First-principles data

crystal, space group, case, functional, ε⊥ (normal to the (0001) plane) [%]
Rh5Co, P-3m1, +0.5% biaxial strain in the (0001) plane, PBEsol, -0.256
trigonal Ni5AgIn9, P31m, ε_biax = +2% in the (0001) plane, r2SCAN, -1.276
TaWMo2Se8, P-6m2, +3% biaxial strain in the (0001) plane, r2SCAN+rVV10, -1.220
trigonal Ti2ZrS4Se2, P3m1, ε_biax = -0.5% in the (0001) plane, r2SCAN+D3(BJ), 0.240
Zn8S5Se2Te, P3m1, +0.75% biaxial strain in the (0001) plane, r2SCAN, -0.447
1T-hafnium diselenide, P-3m1, ε_biax = -1.2% in the (0001) plane, r2SCAN+D3(BJ), 0.502